Calculated properties

[r²SCAN+rVV10 shifted to the HSE06 gap] RbLiTcCl₆ (space group #163): long-wavelength index of refraction = 1.80, high-frequency dielectric constant ε∞ = 3.25, n(589 nm) = 1.86, birefringence in the long-wavelength limit = 0.017, birefringence Δn at 589 nm = 0.028, Abbe number Vd = 17
[r²SCAN with HSE06 band edges] HP2-SiS₂, Si-site B, Wyckoff 4e, x = 0.06, y = 0.14, z = 0.34 (remark: further charges may be stable): number of unpaired spins in charge state 0 = 1, number of unpaired spins in charge state -1 = 0.00
[r²SCAN+U] Zn₂CoF₆ (space group #136) (remark: the magnetic order is undecided): net spin moment = 0.00 μB/atom
[DFT (r2SCAN)] HfCo₄Sn₆ (space group #121): N(EF) including spin-orbit coupling = 0.48 per eV per atom
[r²SCAN with spin–orbit coupling] TiCrSi (space group #189): Ti orbital magnetic moment (spin quantization axis along c) = -0.006 μ_B, orbital magnetic moment of titanium with spins along the a axis = -0.007 μ_B
[DFT (PBEsol)] ZnInGaSe4 (space group I-4): longitudinal wave velocity of the polycrystalline aggregate = 3.591 km s⁻¹, polycrystalline shear wave velocity = 2.045 km s⁻¹, Debye temperature (elastic) = 231.7 K
[DFT (r2SCAN)] Y₃Zn₄Ga₄ (space group #71): plasma energy = 4.16 eV, √⟨v_F²⟩ = 5.37 ×10⁵ m/s, ρλ = 16.3 ×10⁻¹⁶ Ω m², lowest plasma frequency ωp = 2.77 eV, largest principal value of ωp = 5.21 eV, resistivity–mean free path product along the best axis = 9.95 ×10⁻¹⁶ Ω m²
[DFT (r2SCAN)] dolomite-type CaSn(BO₃)₂: percent expansion of the a axis for 1% volume expansion = 0.19, Δc/c (%) per 1% ΔV/V = 0.62
[DFT (r2SCAN)] MgIn₂Ga₆ (space group #191): abs. cross section per particle volume (small sphere in water, 400–700 nm) = 9.2 μm²/μm³, abs. cross section per particle volume (small sphere in water, 700–1350 nm) = 2.6 μm²/μm³
[r²SCAN+U] Ba₂CuSbO₆ (space group #225): density = 6.99 g cm⁻³, energy relative to competing phases = 60 meV per atom, total DOS at the Fermi energy = 0.09 per eV per atom
[r²SCAN+U] Zn2Fe(PO4)2 (space group P-1): hole effective mass at 25 degrees from the direction perpendicular to the bc plane = 18 m_0, hole effective mass along a direction 12° from [011] = 34 m_0
[LDA+U] C₁₀H₁₀FeN₄O₁₀ (space group #2), at a pressure of 1.5 GPa: electron effective mass = 2.37 m_0